Calculations on AlMg₂NO₂ (space group Cmc2₁, orthorhombic) with DFT (LDA) yield a volume of the conventional unit cell of 270.7 Å³ and a number of atoms in the cell of 24.
Calculations on cubic Ag₃PO₄ with BLYP yield a volume of the conventional unit cell (16 atoms) of 238.9 Å³.
Calculations on HNiO2 (space group C2/m) with DFT-PBEsol yield a volume of the conventional unit cell (16 atoms) of 123.2 Å³.
With PBE+D3(BJ), we obtain for rhombohedral SbI₃ (space group R3̄, rhombohedral) a volume of the conventional unit cell (hexagonal axes) of 968.6 Å³ and a number of atoms in the cell of 24.
Calculations on MgSnO3 (space group Pm-3m) with PET-MAD-S 1.6 (machine-learned potential) yield a volume of the conventional unit cell (5 atoms) of 63.03 Å³ and a volume per atom of 12.61 Å³.
Calculations on ordered NiGe₀.₁₂₅Si₀.₈₇₅ (space group Pm, monoclinic) with DFT-r2SCAN yield a volume of the conventional unit cell of 193.1 Å³ and a number of atoms in the cell of 16.
Calculations on Bi₂Pt₂Pd (space group R3̄m, rhombohedral) with OFR2 yield a volume of the conventional unit cell (hexagonal axes, 15 atoms) of 314.9 Å³.
Calculations on Al₄ZnCu₁₅ (space group P4/mmm, tetragonal) with DFT-r2SCAN yield a volume of the conventional unit cell of 240.8 Å³, a number of formula units Z of 1 and a volume per atom of 12.04 Å³.
Calculations on GeSb2Te4 (space group R3m) with rev-vdW-DF2 yield a volume of the conventional unit cell (hexagonal axes) of 654.3 Å³ and a number of formula units Z of 3.
With r2SCANh, we obtain for Be₄NaAs₃ (space group R3̄m, rhombohedral) a volume of the conventional unit cell (hexagonal axes) of 382.3 Å³ and a number of formula units Z of 3.
With PBE+D3(BJ), we obtain for CdSnO2 (space group P4/nmm) a volume of the conventional unit cell (Z = 2) of 129.9 Å³ and a volume per atom of 16.23 Å³.
Calculations on ordered LaSe₀.₂₅S₀.₇₅ (space group Pm3̄m, cubic) with r2SCAN+rVV10 yield a volume of the conventional unit cell (8 atoms) of 207.9 Å³.
Calculations on TiZrSi (space group P6̄2m, hexagonal) with DFT-r2SCAN yield a volume of the conventional unit cell of 158.3 Å³ and a number of formula units Z of 3.
Calculations on C16 NiZr₂ with DFT-r2SCAN yield a volume of the conventional unit cell (12 atoms) of 219.6 Å³.
With SevenNet-l3i5 (machine-learned potential), we obtain for Cd₂TlFe₃ (space group P4/mmm, tetragonal) a volume of the conventional unit cell of 98.69 Å³ and a number of atoms in the cell of 6.
With DFT-r2SCAN, we obtain for Zr₉BaC₆O₆ (space group C2/m, monoclinic) a volume of the conventional unit cell of 661.3 Å³ and a number of atoms in the cell of 44.
With DFT-PBEsol, we obtain for Cr2Co5Ni (space group I4/mmm) (remark: doubtful) a volume of the conventional unit cell (Z = 2) of 165.9 Å³ and a volume per atom of 10.37 Å³.
Calculations on Al₃In₂BN₆ (space group P3m1, trigonal) with DFT (LDA) yield a volume of the conventional unit cell of 132.7 Å³ and a number of atoms in the cell of 12.
Calculations on cotunnite HfO2 (space group Pnma) with DFT-r2SCAN yield a volume of the conventional unit cell of 118.9 Å³, a number of atoms in the cell of 12 and a volume per atom of 9.910 Å³.
Calculations on ThOS (space group P4/nmm, tetragonal) with MS2 yield a volume of the conventional unit cell of 105.2 Å³ and a number of atoms in the cell of 6.
With DFT-r2SCAN, we obtain for IrAg7 (space group Fm-3m) a volume of the conventional unit cell (32 atoms) of 535.4 Å³.
Calculations on chalcopyrite-type CuPN₂ with DFT-r2SCAN yield a volume of the conventional unit cell of 153.1 Å³ and a number of atoms in the cell of 16.
Calculations on Sn₁₂Fe₄Ca₃Sb (space group Ama2, orthorhombic) with DFT-r2SCAN yield a volume of the conventional unit cell (Z = 4) of 1863 Å³ and a volume per atom of 23.29 Å³.
Calculations on Bi₂Y₄O₁₁ (space group C2, monoclinic) with DFT-r2SCAN yield a volume of the conventional unit cell (Z = 2) of 454.9 Å³ and a volume per atom of 13.38 Å³.